DFT results

WC predicts that Fe1 Ni3 (R-3m, #166) has a magnetic moment of 4.41 μB/formula unit. r²SCAN gives Na2 O7 Sn3 (Pnma, #62) a M$_{tot}$ per f.u. of 0.00 μB. r²SCAN+rVV10 gives Ba3 Bi1 O5 (P2$_1$, #4) a magnetic moment of 0.00 μB/formula unit. r²SCAN+U gives Ac1 Fe1 Ir1 O6 (P312, #149) a M$_{tot}$ per f.u. of 0.00 μB. WC predicts that double perovskite Ba$_2$CdOsO$_6$ (remark: another spin order may be lower) has a magnetic moment per formula unit of 2.00 μB. r²SCAN predicts that Fr2 O9 Si4 (P6$_3$/m, #176) has a M$_{tot}$ per f.u. of 0.00 μB. HSE06 predicts that beta-Cu$_2$As$_2$O$_7$ (remark: not the ground state) has a magnetic moment per formula unit of 2.00 μB. r²SCAN predicts that Ba1 Ni1 Rh2 (R3m, #160) has a net magnetisation of 0.00 μB per formula unit. r²SCAN predicts that Hf1 N4 Ti3 (Cmmm, #65) has a total spin moment of 0.00 μB/formula unit. r²SCAN gives Bi4 In5 Pb1 (I-4, #82) a magnetic moment of 0.00 μB/formula unit. r²SCAN+rVV10 predicts that K2 Ni3 Se4 Zn1 (C2, #5) has a magnetic moment of 0.00 μB per formula unit. r²SCAN gives Mo1 P1 Zr1 (P4/nmm, #129) a magnetic moment per formula unit of 0.00 μB. HSEsol predicts that cuprite Cu$_2$O has a total spin moment of 0.00 μB per formula unit. r²SCAN predicts that Cu2 F7 Rb1 (P4/nbm, #125) has a net magnetic moment of 0.00 μB/formula unit. r²SCAN+D4 gives Bi4 Se2 Te1 (R-3m, #166) a net magnetic moment of 0.00 μB/formula unit. PBEsol+SOC predicts that Mn2Ga3 (P-3m1) has a M$_{tot}$ per f.u. of 3.24 μB. r²SCAN gives Rb4TeBr2 (I4/mmm) a total spin moment of 0.00 μB per formula unit. HSE06 predicts that Mn1 O8 P2 Sn1 (P2$_1$/m, #11) has a magnetic moment of 0.00 μB/formula unit. PBEsol gives Fe1 La2 S6 Sn1 (Fm-3m, #225) (remark: another spin order may be lower) a M$_{tot}$ per f.u. of 1.72 μB. PBE+U predicts that Cr2 F3 O3 V1 (Pmn2$_1$, #31) (remark: another spin order may be lower) has a M$_{tot}$ per f.u. of 8.00 μB. r²SCAN+U gives Gd2 Mo2 O7 (I4$_1$/a, #88) a total spin moment per formula unit of 18.00 μB. r²SCAN predicts that Au1 Mg1 Ni4 (F-43m, #216) has a magnetic moment of 1.75 μB per formula unit. r²SCAN+rVV10 predicts that Cs2 S4 Ta1 Tl1 (P2$_1$2$_1$2, #18) has a total spin moment per formula unit of 0.00 μB. r²SCAN predicts that Ba8 Ni1 Y1 (P-3m1, #164) has a total spin moment per formula unit of 0.36 μB.